* Ruddlesden-Popper Ba2ZrO4 (I4/mmm): r2SCAN energy above hull 0.0 meV/atom, cohesive energy 6.40 eV/atom, density 6.02 g/cm³
* In2GaAs3 (P-4m2, tetragonal): LDA (remark: doubtful: it includes the strain energy of another functional's geometry) formation energy -0.22 eV per atom
* K2U2PuSe6 (C2/m, monoclinic): r2SCAN+rVV10 mean Bader basin volume (K) 22.3 Å³, mean Bader basin volume (U) 21.8 Å³, mean Bader basin volume (Pu) 21.9 Å³, mean Bader basin volume (Se) 39.5 Å³
* Gd2Co7 (R-3m): r2SCAN mean Bader basin volume (Gd) 16.5 Å³, mean Bader basin volume (Co) 14.0 Å³
* MoTeO6 (R-3, rhombohedral), evaluated at temperature T = 600 K: r2SCAN median free path (heat carriers) 14 nm, median speed (heat carriers) 5.0 km/s, median lifetime (heat carriers) 2.7 ps
* tetragonal BaTiO3 (P4mm), Al on Ti's site: r2SCAN with HSE06 band edges (remark: By its imaginary polar vibration the perfect crystal would distort at 0 K, and these numbers are for the undistorted form) transition level above valence band (0/-1) 0.57 eV, transition level below conduction band (0/-1) 2.74 eV
* Pd2As (Cmc2_1, orthorhombic), conduction electrons: HSE06 + SOC Seebeck coefficient at 900 K (doping 1e+18 per cm³) 0 μV/K, Seebeck coefficient at 900 K (doping 1e+19 per cm³) 0 μV/K, Seebeck coefficient at 900 K (doping 1e+20 per cm³) 0 μV/K, Seebeck coefficient at 900 K (doping 1e+21 per cm³) -3 μV/K
* BeZnGe2As4 (I-4, tetragonal): HSE06 + SOC undoped carriers of each sign (600 K) 2.3e+14 per cm³, undoped carriers of each sign (900 K) 2.7e+16 per cm³
* Nb4NiP (P4/mcc, tetragonal), (100) surface, P termination above Nb: r2SCAN work function 4.45 eV
* NpNi2Si2 (I4/mmm, tetragonal): r2SCAN theoretical band gap with spin-orbit coupling 0.00 eV
* chalcopyrite AgGaSe2 (I-42d, tetragonal), H interstitial, at the chemical potential limit most favorable to the defect: r2SCAN with HSE06 band edges formation energy with Fermi level in mid gap 1.46 eV
* Ni3Pt (Pmm2): r2SCAN sizes of spin moments (with spin-orbit coupling, Pt) 0.35 μB, net spin moment (with spin-orbit coupling) 2.64 μB per formula unit
* In2Ga2STe3 (R3m), (11-20) surface, 4.1 Å film: r2SCAN surface energy 0.09 J/m²
* Rb2SrCeO4 (P2/m): r2SCAN hole mass (at 3° from [10−1]) 0.89 m_e, hole mass (along [101]) 9.6 m_e, hole mass (along b) 14 m_e
* La2PdGe (Amm2, orthorhombic): r2SCAN permittivity at 633 nm (ε1) 1.2, permittivity at 633 nm (ε2) 15
* Ti6CoSn2 (P-62m, hexagonal): r2SCAN shear modulus 63.9 GPa, Young's modulus 163 GPa, Poisson ratio 0.27, density 6.15 g/cm³, hydrostatic bulk modulus 118 GPa, universal anisotropy index 0.15